Crystal & Symmetry & System & Theory & Remark & Lowest plasmon energy for the electric field along the most conductive direction or averaged over directions [eV] \\
\hline
Ba2ZnIn7 & P-4m2 & - & r2SCAN+rVV10, for the best-conducting or the mean polarisation & above a zero of ε1 at 1.32 eV that is too damped to count & 10.62 \\
TiTaMo & C2/m & - & r2SCAN, for the best-conducting or the mean polarisation & above a zero of ε1 at 2.34 eV that is too damped to count & 10.32 \\
TiP & Fm-3m & wavelength: 633, thickness: 10 & r2SCAN, for the best-conducting or the mean polarisation & above a zero of ε1 at 1.27 eV that is too damped to count & 19.79 \\
Ho3Mg8 & R-3m & - & r2SCAN+rVV10, for the best-conducting or the mean polarisation & above a zero of ε1 at 0.74 eV that is too damped to count & 11.42 \\